| Formula | Space group | Case | Method | Remark | Result | measured |
|---|---|---|---|---|---|---|
| rhombohedral HfMg2MnO6 | R3 | for T = 600 K | r2SCAN+U | - | frequency at which the normalised accumulated lattice thermal conductivity reaches 50% 69 cm-1; frequency at which the normalised accumulated lattice thermal conductivity reaches 90% 227 cm-1 | - |
| HgGeS | Pmmn | - | r2SCAN+rVV10 | has imaginary modes | largest imaginary phonon frequency -125 cm-1 | - |
| monoclinic strontium hypophosphite | C2/c | - | r2SCAN+rVV10 | - | H 1s orbital occupancy per atom 1.1; centre of gravity of the occupied H 1s states with respect to the top of the valence band -3.74 eV; P 3p orbital occupancy per atom 1.9; centre of gravity of the occupied P 3p states with respect to the top of the valence band -4.68 eV; O 2p orbital occupancy per atom 5.1; centre of gravity of the occupied O 2p states with respect to the top of the valence band -2.00 eV | - |
| trigonal NbTa4Zr | P-3m1 | - | DFT-r2SCAN | - | bulk modulus 173 GPa | - |
| hexagonal GaPu2 | P6_3/mmc | - | DFT-r2SCAN | - | crystallographic density D_x 12.65 g cm⁻³; energy relative to the most stable decomposition products 41 meV atom⁻¹; cohesion energy 3.51 eV/atom; N(E_F) 0.94 per eV per atom | - |
| rhombohedral La3S8Tl4Y | R-3m | - | r2SCAN+rVV10 | - | distance to the convex hull 17 meV atom⁻¹; cohesion energy 4.92 eV/atom; crystallographic density D_x 5.84 g cm⁻³; spin-orbit-corrected formation energy per atom -1.690 eV/atom | - |
| Sc4In2CN | P-3m1 | - | DFT-r2SCAN | - | bulk modulus 99 GPa | - |
| RhPt5Ni4 | P4/mmm | - | DFT-PBEsol | - | net magnetic moment μ 0.35 μB per atom | - |
| orthorhombic Fe2Pd3Pt3 | Pmmm | - | DFT-r2SCAN | - | μ_0M 0.94 T; spin polarization P at the Fermi energy -44 % | - |
| In7Te10 | R32 | at 600 K | r2SCAN+rVV10 | - | cutoff frequency for 50% of the phonon heat transport in 100 nm grains 14 cm-1; cutoff frequency for 90% of the phonon heat transport in 100 nm grains 47 cm-1 | - |
| tetragonal IrNb5Rh4(110) | P4/mmm | 4.0-Å-thick slab | r2SCAN+D3(BJ)-ATM | - | theoretical band-gap energy 0.00 eV | - |
| orthorhombic Cu3Se2Te2Ti | Cmm2 | - | DFT-r2SCAN | - | L* value 65; a* (CIELAB colour) -9; b* value 3; chroma C* 10 | - |
| FeCoGaAl | I-4m2 | - | DFT-r2SCAN | - | real relative permittivity (n² − k²) at 633 nm -0.08; ε_2 at 633 nm 22 | - |
| orthorhombic CuRb2S4Ta | Fddd | - | r2SCAN+rVV10 | - | electron DOS mass m_de 4.8 mₑ; effective conduction band density of states (300 K) 2.7e+20 cm^-3; energy difference between the first and second conduction bands 0.00 eV; hole effective mass m_p* 2.9 mₑ; m_dh* 8.1 mₑ; effective density of states for holes at T = 300 K 5.8e+20 cm^-3 | - |
| MgCdS2 | P3m1 | - | r2SCAN shifted to the HSE06 gap | - | lowest photon energy with direct absorption coefficient α_dir ≥ 1 μm⁻¹ 3.05 eV; theoretical offset of the absorption onset above the band gap 0.03 eV; lowest photon energy with direct absorption coefficient α_dir ≥ 10 μm⁻¹ 4.14 eV; absorption coefficient at 589 nm from direct transitions 0.00 per μm; photovoltaic efficiency limit of a 0.5 μm film from direct optical transitions 3.9 % | - |
| cubic calcium indate | Fd-3m | - | evGW0 | - | theoretical band-gap energy 4.25 eV | CaIn2O4 (Pnma): band gap = 3.2 eV (powder, approximate, RuO2-loaded photocatalyst) |